IrSi3As2 (P1); r²SCAN; high-frequency relative permittivity: 17.1; phonon contribution to the static permittivity: 2.78; refractive index (RI): 4.13; refractive index anisotropy (Δn): 0.289; R (below E_g): 0.373; electronic contribution to the polarizability: 21.8 Å³ per formula unit
BeCu2O3 (Pmmn, #59); HSE06, on the structure from r2SCAN+U+rVV10; high-frequency relative permittivity: 5.30
MgO12V5 (P1, #1); HSE; high-frequency relative permittivity: 4.29; refractive index (RI): 2.07; refractive index anisotropy (Δn): 0.168; R (below E_g): 0.122; electronic contribution to the polarizability: 30.1 Å³ per formula unit
Ag5BiF8 (I-4); HSE; high-frequency relative permittivity: 3.41; refractive index (RI): 1.85; refractive index anisotropy (Δn): 0.026; R (below E_g): 0.089; electronic contribution to the polarizability: 20.9 Å³ per formula unit
As3BrO6Pb2 (P2_1/m, #11); HSE; high-frequency relative permittivity: 4.01; refractive index (RI): 2.00; refractive index anisotropy (Δn): 0.107; R (below E_g): 0.111; electronic contribution to the polarizability: 27.6 Å³ per formula unit
Mo2Se3Te (P-6m2, #187); HSE; high-frequency relative permittivity: 13.5; refractive index (RI): 3.68; refractive index anisotropy (Δn): 1.465; R (below E_g): 0.328; electronic contribution to the polarizability: 25.2 Å³ per formula unit
AgF5Fr (Immm, #71); r2SCAN shifted to the HSE06 gap; high-frequency relative permittivity: 17.7; static electronic birefringence: 4.961; Δn at 589 nm: 1.763; photon energy hν at the 1 per micron onset of direct absorption: 1.43 eV; calculated optical absorption onset relative to E_g: 0.07 eV
Nb2Ru3Si2 (R3m, #160); HSE; high-frequency relative permittivity: 22.2; refractive index (RI): 4.71; refractive index anisotropy (Δn): 0.113; R (below E_g): 0.422; electronic contribution to the polarizability: 22.4 Å³ per formula unit